Computed values

Crystal, Symmetry, Method, Undoped conductivity over relaxation time (300 K) [×10¹⁸ per Ω m s], Undoped conductivity over relaxation time (600 K) [×10¹⁸ per Ω m s], Undoped conductivity over relaxation time (900 K) [×10¹⁸ per Ω m s]
PdZrGe, Pnma, HSE06 + spin-orbit coupling, 19, 23, 28